DFT results

1. Pt2Zn4GaSi (space group P-6): PET-MAD-S 1.6 (machine-learned potential) cell volume V (Z = 3) 367.1 Å³
2. Cd2ZnO3 (space group C2/m): DFT-LDA cell volume V (Z = 4) 309.4 Å³
3. Cd5S4Se (space group I4/mmm): GGA-PBE cell volume V 430.8 Å³, number of atoms in the cell 20
4. tetragonal CeZn$_{2}$Al$_{2}$ (space group I4/mmm): GGA-PBEsol cell volume V (10 atoms) 184.9 Å³, volume per atom 18.49 Å³
5. monoclinic Sr$_{2}$Bi$_{2}$O$_{5}$ (space group P2$_{1}$/c): MACE-MPA-0 (machine-learned potential) cell volume V (18 atoms) 328.7 Å³
6. orthorhombic ZnGaSnSb$_{3}$ (space group C222): r2SCAN+rVV10 cell volume V 724.3 Å³, number of atoms in the cell 24
7. Ba2CeNbO6 (space group C2/m): r2SCAN+U cell volume V 319.6 Å³, number of atoms in the cell 20
8. B2 NiZn: r²SCAN cell volume V (2 atoms) 23.14 Å³
9. triclinic GaCrGeS$_{5}$ (space group P$\bar{1}$): r2SCAN+rVV10 cell volume V (Z = 4) 633.9 Å³
10. monoclinic PtAu$_{2}$ (space group C2/m): vdW-DF3-opt1 cell volume V (Z = 4) 198.4 Å³
11. Ag2AlFeS4 (space group I-4): SevenNet-l3i5 (machine-learned potential) cell volume V 349.7 Å³, number of atoms in the cell 16
12. monoclinic SnMoS$_{2}$Se$_{2}$ (space group Cm): rev-vdW-DF2 cell volume V 260.8 Å³, number of atoms in the cell 12
13. orthorhombic BaYZrPdAu (space group Cmcm): r²SCAN cell volume V (Z = 8) 1160 Å³, volume per atom 28.99 Å³
14. tetragonal Fe$_{5}$Co$_{3}$ (space group P4/mmm): r²SCAN cell volume V (Z = 1) 91.36 Å³
15. hcp Au: SevenNet-0 (machine-learned potential) cell volume V (2 atoms) 36.31 Å³
16. Cs2La2OSe3 (space group P3m1): B3LYP cell volume V 264.5 Å³, number of formula units Z 1, volume per atom 33.06 Å³